Computed values

La$_3$Co$_2$Sn$_7$ (space group #65) / r²SCAN / density of states at the Fermi energy: 0.60 per eV per atom
V$_4$CrAl (space group #10) / r²SCAN / net magnetization: 0.00 μ_B/atom
Hf$_4$AlSnN$_2$ (space group #187) / r²SCAN / C11: 293 GPa / C12: 84.5 GPa / C13: 113 GPa / C33: 280 GPa / C44: 117 GPa
tin tungstate (SnWO$_4$) (space group #14) / r²SCAN / n-type DOS effective mass: 5.7 mₑ / N$_c$ at 300 K: 3.4e+20 per cm³ / energy offset of the second conduction band from the first: 0.00 eV / hole effective mass: 1.8 mₑ / valence-band density-of-states effective mass: 4.2 mₑ / valence band effective density of states N$_v$ at 300 K: 2.2e+20 per cm³
NbIrCu$_4$ (space group #216) / PBEsol / lowest zone-center optical phonon frequency (negative if imaginary): 95.98 cm-1
CaAl$_{1.5}$Ga$_{2.5}$O$_7$ (space group #15), statistically disordered mixed crystal / HSE06 / calculated band gap: 4.91 eV
Y$_2$Zn$_6$In (space group #164) / r²SCAN / reflectance at a wavelength of 450 nm: 55 % / reflectance at a wavelength of 550 nm: 57 % / reflectance at a wavelength of 633 nm: 60 % / reflectance at a wavelength of 650 nm: 60 %
RbNiSbF$_6$ (space group #143) / r²SCAN+U / m(Ni): 1.73 μB